Calculated properties

According to DFT-r2SCAN, RhO(OH) [Pmn2_1] has a ρ of 6.85 g/cc and a cohesive energy E_c of 4.38 eV atom⁻¹.
At the DFT-r2SCAN level, Sr3YInO6 [R-3c] shows a ρ of 5.60 g/cc, a decomposition energy ΔE_d (compound minus competing phases) of 35 meV atom⁻¹ and a cohesive energy E_c of 5.55 eV atom⁻¹.
According to DFT-PBE, Ti3Nb4Co6 [R-3m] has a ρ of 7.98 g/cc, a decomposition energy ΔE_d (compound minus competing phases) of -9 meV atom⁻¹, a cohesive energy E_c of 5.98 eV atom⁻¹ and a D(E_F) of 1.08 per eV per atom.
At the DFT-PBE level, GdMg7 [R-3m] shows a ρ of 2.80 g/cc, a cohesive energy E_c of 1.79 eV atom⁻¹ and a D(E_F) of 0.47 per eV per atom.
At the DFT-r2SCAN level, LaRh3CuSi [P-6m2] shows a ρ of 9.00 g/cc, a decomposition energy ΔE_d (compound minus competing phases) of 34 meV atom⁻¹, a cohesive energy E_c of 5.52 eV atom⁻¹ and a D(E_F) of 0.54 per eV per atom.
At the DFT-r2SCAN level, Li2BeGeS4 [I-4] shows a ρ of 2.52 g/cc and a decomposition energy ΔE_d (compound minus competing phases) of -13 meV atom⁻¹.
According to DFT-PBE, NbOBr2 [C2] has a ρ of 4.07 g/cc, a decomposition energy ΔE_d (compound minus competing phases) of -50 meV atom⁻¹ and a cohesive energy E_c of 4.81 eV atom⁻¹.
According to DFT-r2SCAN, Cr3GeC [Cmcm] (no spin) has a ρ of 7.26 g/cc, a cohesive energy E_c of 4.28 eV atom⁻¹ and a D(E_F) of 1.207 per eV per atom.
According to DFT-PBE, LaB3C3 [Pm-3n] has a ρ of 5.83 g/cc, a decomposition energy ΔE_d (compound minus competing phases) of 285 meV atom⁻¹ and a cohesive energy E_c of 6.74 eV atom⁻¹.
At the DFT-r2SCAN level, ScNb7 [P4/mmm] (no spin) shows a ρ of 7.71 g/cc, a cohesive energy E_c of 6.05 eV atom⁻¹ and a D(E_F) of 1.40 per eV per atom.
According to DFT-r2SCAN, LiMgAg3Al [I4/mmm] has a ρ of 6.45 g/cc, a cohesive energy E_c of 2.80 eV atom⁻¹ and a D(E_F) of 0.27 per eV per atom.
According to HSE06+D3, ZrSnSe3 [R3m] has a ρ of 5.98 g/cc and a decomposition energy ΔE_d (compound minus competing phases) of 59 meV atom⁻¹.
At the LAK level, Na5MgSiP [P-6m2] shows a ρ of 1.82 g/cc.
According to DFT-r2SCAN, Ba3SrPt2 [P-3m1] has a ρ of 5.55 g/cc, a decomposition energy ΔE_d (compound minus competing phases) of 10 meV atom⁻¹, a cohesive energy E_c of 3.92 eV atom⁻¹ and a D(E_F) of 0.46 per eV per atom.
At the r2SCAN+D3 level, CuMg(OH)4 [Pm] shows a ρ of 3.07 g/cc and a decomposition energy ΔE_d (compound minus competing phases) of 77 meV atom⁻¹.
According to DFT-PBE, Np3Ru2Hg [P4/mmm] has a ρ of 14.65 g/cc, a decomposition energy ΔE_d (compound minus competing phases) of 111 meV atom⁻¹, a cohesive energy E_c of 4.80 eV atom⁻¹ and a D(E_F) of 1.98 per eV per atom.